Formula & Symmetry & Theory & Result \\
\hline
Sb2Sr2Te3 & R-3m, no. 166 & HSE06 with spin-orbit coupling & Eg,dir − Eg (HSE06+SOC) 0.06 eV; SOC-induced band gap narrowing (HSE06) -0.48 eV; Eg (HSE06, no SOC) 0.00 eV \\
Nb2O6Ti & P4_2/mnm, no. 136 & HSE06 with spin-orbit coupling & Eg,dir − Eg (HSE06+SOC) 0.00 eV; SOC-induced band gap narrowing (HSE06) 0.02 eV \\